We ran r2SCAN+rVV10 on AgAcRaTe3 (Cmcm) and found that its nearest neighbours (Ag–Te) is 2.84 Å, its nearest neighbours (Ac–Te) is 3.27 Å and its nearest neighbours (Ra–Te) is 3.56 Å.
When a Ga2V6C(101) slab (I4/mmm) (top layer V, then V2Ga) is calculated with r2SCAN, the tensile surface stress averaged over directions is 6.0 N/m.
When Cu2Sr2O5 (Pbam) is calculated with HSE06, the net moment is 0.00 μB/atom.
When triberyllium diphosphide (P42/nmc) is calculated with r2SCAN, the electron mass (in the ab plane) is 0.24 m_e and the electron mass (along c) is 0.70 m_e.
When Mg on Ge's site in GeO (Pca21) is calculated with HSE06 (remark: further charges may be stable), the transition level above valence band (0/-2) is 2.00 eV and the transition level below conduction band (0/-2) is 0.71 eV.
When Sc3Hf2ZrRu3Ir3 (Imm2) (-1.5% biaxial strain in the (010) plane) is calculated with r2SCAN, the longest distance from Sc to its first shell of neighbours is 2.816 Å and the strain normal to the (010) plane is 1.257 %.
When Pt(100) [Fm-3m] grown on Al2O3(100) [C2/m] is calculated with r2SCAN+rVV10 (remark: this method failed a lab check: work of separation), the work of separation is 0.84 J/m².
We ran r2SCAN+U+rVV10 on NiKRb2Br6 (P21/c) and found that its energy above hull is 98 meV/atom and its density is 3.81 g/cm³.
We ran r2SCAN+rVV10 with HSE06 band edges on YGa2(10-11) [P6/mmm] on KTaO3(110) [Pm-3m], fit 2 (remark: this method failed a lab check: a barrier's change between two metals on one substrate) and found that its electron barrier is -0.213 eV and its hole barrier is 3.64 eV.
When Cmce P(010) on Fd-3m Si(110), fit 3 is calculated with r2SCAN+rVV10, the work of separation is 0.845 J/m², the shortest distance across is 2.32 Å and the interface dipole is 0.419 eV.
We ran r2SCAN with spin–orbit coupling on ZrCu2Te3 (C2/m) (remark: The undoped crystal's own electrons and holes change the coefficient by 10 μV/K or more up to 10¹⁹ per cm³ at 300 K, up to 10²⁰ at 600 K and up to 10²⁰ at 900 K, and the second set's often at heavier doping and lower temperature too. Those values, of which some even have their sign reversed, hang on the overlap, and on giving electrons and holes the same relaxation time. r2SCAN can close a real gap. HSE06 gives these bands a gap of 0.19 eV) and found that its undoped Seebeck coefficient (third, 300 K) is 6 μV/K, its undoped Seebeck coefficient (third, 600 K) is 41 μV/K and its undoped Seebeck coefficient (third, 900 K) is 52 μV/K.
When Ca6Zn2In (Immm) is calculated with r2SCAN+rVV10, the energy of formation is -0.26 eV/atom.
When BaN (C2/m) is calculated with r2SCAN+rVV10, the nearest neighbours (N–N) is 1.23 Å and the nearest neighbours (Ba–N) is 2.64 Å.
When a neutral Ag-site vacancy (V_{Ag}) (site 5 of 7) in In3Ag13 (Amm2) (32-atom simulation cell) is calculated with r2SCAN+rVV10, the density of states within about 0.4 eV of the Fermi level is 0.258 states/eV per atom.
When PtRhCaSi2 (I-4m2) is calculated with r2SCAN, the colour CIELAB (L*) is 76, the colour CIELAB (a*) is 4, the colour CIELAB (b*) is 12 and the colour CIELAB (C*) is 12.
We ran r2SCAN on zinc iodate (P21) and found that its static permittivity is 8.3.